Calculated properties

crystal; space group; method; result
La3MgC; No. 221; DFT-r2SCAN; "average volume of lanthanum atoms by Bader partitioning 29.5 Å3; average volume of magnesium atoms by Bader partitioning 41.3 Å3; average volume of carbon atoms by Bader partitioning 19.2 Å3"
La4Ni2C5; No. 25; DFT-r2SCAN; "average volume of lanthanum atoms by Bader partitioning 21.5 Å3; average volume of nickel atoms by Bader partitioning 15.3 Å3; average volume of carbon atoms by Bader partitioning 14.0 Å3"
La2TaIr4Ge3; No. 115; DFT-r2SCAN; "average volume of lanthanum atoms by Bader partitioning 20.3 Å3; average volume of tantalum atoms by Bader partitioning 15.0 Å3; average volume of iridium atoms by Bader partitioning 22.5 Å3; average volume of germanium atoms by Bader partitioning 15.1 Å3"
RaAg6F12; No. 166; DFT-r2SCAN; "average volume of silver atoms by Bader partitioning 16.4 Å3; average volume of radium atoms by Bader partitioning 24.9 Å3; average volume of fluorine atoms by Bader partitioning 13.2 Å3"
Ag4Au8Sb; Pmm2; DFT-r2SCAN; "average volume of silver atoms by Bader partitioning 16.2 Å3; average volume of gold atoms by Bader partitioning 19.2 Å3; average volume of antimony atoms by Bader partitioning 26.8 Å3"
Li2HfCl6; No. 163; r2SCAN+rVV10; "average volume of lithium atoms by Bader partitioning 3.6 Å3; average volume of hafnium atoms by Bader partitioning 11.3 Å3; average volume of chlorine atoms by Bader partitioning 30.1 Å3"
HgCdAsBr; No. 51; r2SCAN+rVV10; "average volume of mercury atoms by Bader partitioning 30.3 Å3; average volume of cadmium atoms by Bader partitioning 23.0 Å3; average volume of arsenic atoms by Bader partitioning 30.1 Å3; average volume of bromine atoms by Bader partitioning 37.9 Å3"
Ru3IrGa4; No. 47; DFT-r2SCAN; "average volume of ruthenium atoms by Bader partitioning 16.1 Å3; average volume of iridium atoms by Bader partitioning 18.1 Å3; average volume of gallium atoms by Bader partitioning 10.5 Å3"
MoIr5; P-62m; DFT-r2SCAN; "average volume of molybdenum atoms by Bader partitioning 11.6 Å3; average volume of iridium atoms by Bader partitioning 14.9 Å3"
Y2PdN2; No. 139; DFT-r2SCAN; "average volume of yttrium atoms by Bader partitioning 13.1 Å3; average volume of palladium atoms by Bader partitioning 22.0 Å3; average volume of nitrogen atoms by Bader partitioning 13.6 Å3"
Sc3Pd5Zn; No. 193; DFT-r2SCAN; "average volume of scandium atoms by Bader partitioning 10.2 Å3; average volume of palladium atoms by Bader partitioning 20.9 Å3; average volume of zinc atoms by Bader partitioning 14.4 Å3"
Pd7SnBi2As2; I4/mmm; DFT-r2SCAN; "average volume of palladium atoms by Bader partitioning 18.3 Å3; average volume of tin atoms by Bader partitioning 15.8 Å3; average volume of bismuth atoms by Bader partitioning 26.4 Å3; average volume of arsenic atoms by Bader partitioning 21.0 Å3"
SrRhGa11; No. 12; DFT-r2SCAN; "average volume of strontium atoms by Bader partitioning 19.7 Å3; average volume of rhodium atoms by Bader partitioning 19.1 Å3; average volume of gallium atoms by Bader partitioning 18.3 Å3"
Rb3K3SrI8; R-3m; r2SCAN+rVV10; "average volume of rubidium atoms by Bader partitioning 30.4 Å3; average volume of potassium atoms by Bader partitioning 23.2 Å3; average volume of strontium atoms by Bader partitioning 20.6 Å3; average volume of iodine atoms by Bader partitioning 61.1 Å3"
Sr2LaPd; No. 63; DFT-r2SCAN; "average volume of strontium atoms by Bader partitioning 27.2 Å3; average volume of lanthanum atoms by Bader partitioning 52.5 Å3; average volume of palladium atoms by Bader partitioning 44.7 Å3"
orthorhombic NiSe2; -; DFT-r2SCAN; "average volume of nickel atoms by Bader partitioning 11.4 Å3; average volume of selenium atoms by Bader partitioning 22.3 Å3"
Li5Mn3O8; No. 1; r2SCAN+U; "average volume of lithium atoms by Bader partitioning 2.9 Å3; average volume of manganese atoms by Bader partitioning 6.9 Å3; average volume of oxygen atoms by Bader partitioning 12.6 Å3"
K3(B12H12)Cl; No. 166; DFT-r2SCAN; "average volume of potassium atoms by Bader partitioning 22.0 Å3; average volume of boron atoms by Bader partitioning 6.6 Å3; average volume of hydrogen atoms by Bader partitioning 10.5 Å3; average volume of chlorine atoms by Bader partitioning 38.7 Å3"
Ba4HfP4; No. 218; r2SCAN+rVV10; "average volume of barium atoms by Bader partitioning 29.7 Å3; average volume of hafnium atoms by Bader partitioning 15.1 Å3; average volume of phosphorus atoms by Bader partitioning 40.3 Å3"
Na3Ca2SbO6; No. 70; DFT-r2SCAN; "average volume of sodium atoms by Bader partitioning 8.3 Å3; average volume of calcium atoms by Bader partitioning 11.5 Å3; average volume of antimony atoms by Bader partitioning 9.4 Å3; average volume of oxygen atoms by Bader partitioning 16.1 Å3"
CaLaPuN3; No. 11; DFT-r2SCAN; "average volume of calcium atoms by Bader partitioning 12.9 Å3; average volume of lanthanum atoms by Bader partitioning 19.5 Å3; average volume of plutonium atoms by Bader partitioning 17.2 Å3; average volume of nitrogen atoms by Bader partitioning 16.2 Å3"
Ca2Zn3Al4Sn; No. 115; DFT-r2SCAN; "average volume of calcium atoms by Bader partitioning 14.8 Å3; average volume of zinc atoms by Bader partitioning 25.5 Å3; average volume of aluminum atoms by Bader partitioning 16.2 Å3; average volume of tin atoms by Bader partitioning 32.5 Å3"
La2Mg16Sn; No. 160; DFT-r2SCAN; "average volume of lanthanum atoms by Bader partitioning 30.4 Å3; average volume of magnesium atoms by Bader partitioning 14.7 Å3; average volume of tin atoms by Bader partitioning 48.4 Å3"
C6H2Cl3NO2; No. 2; r2SCAN+rVV10; "average volume of carbon atoms by Bader partitioning 9.4 Å3; average volume of hydrogen atoms by Bader partitioning 5.3 Å3; average volume of oxygen atoms by Bader partitioning 16.4 Å3; average volume of nitrogen atoms by Bader partitioning 6.9 Å3; average volume of chlorine atoms by Bader partitioning 28.5 Å3"